Calculated properties

Calculations on langasite-type BNGS with r2SCAN yield a shear modulus G of 48.0 GPa, an E-modulus of 124 GPa, a Poisson's ratio of 0.29, a D_calc of 5.03 g/cm^3, a bulk modulus B of 98.8 GPa and a Ranganathan–Ostoja-Starzewski anisotropy index of 0.15.
With r2SCAN, we obtain for Al3PtSc2 [R-3m, #166] a shear modulus G of 78.3 GPa, an E-modulus of 193 GPa, a Poisson's ratio of 0.23, a D_calc of 5.86 g/cm^3, a bulk modulus B of 121 GPa and a Ranganathan–Ostoja-Starzewski anisotropy index of 0.02.
With r2SCAN, we obtain for baryte (barium sulfate) a shear modulus G of 20 GPa and an E-modulus of 54 GPa. Measurements on it find a shear modulus of 22.8 GPa (barite, isotropic polycrystal average) and a Young's modulus of 57.8 GPa (barite, polycrystal, natural massive barite).
With r2SCAN+rVV10, we obtain for Br3FU [C2/m, #12] a shear modulus G of 11 GPa and an E-modulus of 26 GPa.
Calculations on Ni6PdPt [P4/mmm, #123] with r2SCAN yield a shear modulus G of 85.9 GPa, an E-modulus of 226 GPa, a Poisson's ratio of 0.32, a D_calc of 11.5 g/cm^3, a bulk modulus B of 205 GPa and a Ranganathan–Ostoja-Starzewski anisotropy index of 0.50.
With r2SCAN, we obtain for BMgRh3 [Pm-3m, #221] a shear modulus G of 106 GPa, an E-modulus of 268 GPa, a Poisson's ratio of 0.27, a D_calc of 8.46 g/cm^3, a bulk modulus B of 195 GPa and a Ranganathan–Ostoja-Starzewski anisotropy index of 0.69.
Calculations on Pd4Cu3Bi [P4/mmm] with r2SCAN yield a shear modulus G of 41.9 GPa, an E-modulus of 115 GPa, a Poisson's ratio of 0.37, a D_calc of 11.5 g/cm^3, a bulk modulus B of 150 GPa and a Ranganathan–Ostoja-Starzewski anisotropy index of 1.1.
With r2SCAN+D4, we obtain for germanium disulfide (GeS2) [P42/nmc, #137] a shear modulus G of 19 GPa and an E-modulus of 47 GPa. In the lab, GeS2 (amorphous) shows a shear modulus of 8.9 GPa and a Young's modulus of 20 GPa.